Computed values

Q: What does r2SCAN give for BiPtBa (P-6m2)?
A: The density ρ is 9.55 g/cm³, the energy above the convex hull of competing phases is -10 meV per atom, the cohesion energy is 4.22 eV/atom and the electronic DOS g(EF) is 0.67 per eV per atom.

Task: estimate the r2SCAN result for BeTcNb2 (Fm-3m).
Answer: density ρ 8.04 g/cm³, energy above the convex hull of competing phases 322 meV per atom and electronic DOS g(EF) 1.21 per eV per atom

Q: What does r2SCAN give for Ir3Ca2Li (R-3m)?
A: The density ρ is 10.30 g/cm³, the cohesion energy is 4.97 eV/atom and the electronic DOS g(EF) is 0.45 per eV per atom.

Q: What does r2SCAN give for Be2Ru2NiGe (P-3m1)?
A: The density ρ is 8.77 g/cm³, the energy above the convex hull of competing phases is 42 meV per atom, the cohesion energy is 5.11 eV/atom and the electronic DOS g(EF) is 0.36 per eV per atom.

Q: What does r2SCAN give for SrTa2S4 (Imm2)?
A: The density ρ is 6.51 g/cm³.

Q: What does r2SCAN give for NiSi (Pmmn)?
A: The density ρ is 6.37 g/cm³, the energy above the convex hull of competing phases is 61 meV per atom, the cohesion energy is 5.07 eV/atom and the electronic DOS g(EF) is 0.25 per eV per atom.
When NiSi (B31 (MnP type), Pnma) is measured, the density is 5.86 g/cm³.

Task: estimate the r2SCAN result for Cs2Sr2(CO3)3 (I213).
Answer: density ρ 4.05 g/cm³, energy above the convex hull of competing phases 2 meV per atom and cohesion energy 5.58 eV/atom

Q: What does r²SCAN+rVV10 give for TlLiCs2Cl6 (Fm-3m)?
A: The density ρ is 4.16 g/cm³, the energy above the convex hull of competing phases is -6 meV per atom and the cohesion energy is 3.16 eV/atom.

Q: What does LDA give for Ga3ZnMg2 (P63/mmc)?
A: The density ρ is 5.24 g/cm³ and the electronic DOS g(EF) is 0.35 per eV per atom.

Q: What does r2SCAN give for CuAlTe2 (I-42d)?
A: The density ρ is 5.24 g/cm³, the energy above the convex hull of competing phases is -35 meV per atom and the cohesion energy is 3.43 eV/atom.
Experimentally, it has a density of 5.5 g/cm³ (chalcopyrite).

Q: What does r²SCAN+U give for TiCr2NiO6 (R3)?
A: The density ρ is 5.14 g/cm³ and the energy above the convex hull of competing phases is 16 meV per atom.

Task: estimate the r²SCAN+rVV10 result for PdCl3 (C2).
Answer: density ρ 3.84 g/cm³, energy above the convex hull of competing phases 50 meV per atom and cohesion energy 2.68 eV/atom